Calculated properties

Formula	Space group	Functional	Entropy at 298.15 K [J/(mol K)]
Ga2BAs3	P3m1	DFT (PBEsol)	168.90